Computed values

We ran DFT (r2SCAN) on MoCrK2N4 (P1) and found that its E_above_hull is 40 meV per atom, its E_coh per atom is 4.33 eV/atom and its ρ is 3.53 g/cm3.

We ran r2SCAN+rVV10 on RbLuCdTe3 (Cmcm) and found that its E_above_hull is 7 meV per atom, its E_coh per atom is 3.59 eV/atom, its ρ is 6.09 g/cm3 and its spin-orbit-corrected formation energy per atom is -1.201 eV/atom.

We ran r2SCAN+U on MnP2O7 (P-1) and found that its E_above_hull is 0.0 meV per atom and its ρ is 3.22 g/cm3.

We ran DFT (r2SCAN) on Pm3CsF10 (Fm-3m) (remark: 4f levels left out) and found that its E_above_hull is 0.0 meV per atom and its ρ is 5.77 g/cm3.